Calculated properties

magnesium zirconium oxide MgZr2O5 in Cmcm, #63 by derived from r2SCAN and from diffusion Monte Carlo on cohesion (with LDA's fixed nodes) → volumetric cohesive energy E_coh/V calculated with diffusion QMC 0.516 eV/Å³